DFT results

TiRuP in #189 by r2SCAN -> elastic constant (C11) 401 GPa, elastic constant (C12) 160 GPa, elastic constant (C13) 168 GPa, elastic constant (C33) 337 GPa, elastic constant (C44) 107 GPa
Ag3SbS4 in #31 by r2SCAN -> elastic constant (C11) 63.4 GPa, elastic constant (C12) 43.4 GPa, elastic constant (C13) 36.8 GPa, elastic constant (C22) 68.2 GPa, elastic constant (C23) 44.3 GPa, elastic constant (C33) 81.2 GPa
LiH4IO6·H2O in P-1 by r²SCAN+rVV10 -> elastic constant (C44) 27.2 GPa, elastic constant (C55) 18.7 GPa, elastic constant (C66) 20.3 GPa, elastic constant (C14) 5.9 GPa, elastic constant (C15) -5.2 GPa, elastic constant (C16) -9.0 GPa
BaPt3Cu2 in P6/mmm by r2SCAN -> elastic constant (C11) 220 GPa, elastic constant (C12) 97.7 GPa, elastic constant (C13) 95.1 GPa, elastic constant (C33) 241 GPa, elastic constant (C44) 58.7 GPa
Ba2Ag2SeS2 in #12 by r²SCAN+rVV10 -> elastic constant (C46) 0.2 GPa
La3Al2VO9 in #12 by r²SCAN+U -> elastic constant (C11) 348 GPa, elastic constant (C12) 120 GPa, elastic constant (C13) 141 GPa, elastic constant (C22) 389 GPa, elastic constant (C23) 109 GPa, elastic constant (C33) 363 GPa
BaMnMo2O8 in #148 by r²SCAN+U -> elastic constant (C11) 93.3 GPa, elastic constant (C12) 36.6 GPa, elastic constant (C13) 34.1 GPa, elastic constant (C33) 54.7 GPa, elastic constant (C44) 30.9 GPa, elastic constant (C14) 14.8 GPa
Ba2Ag2Al3 in #12 by r2SCAN -> elastic constant (C46) 0.7 GPa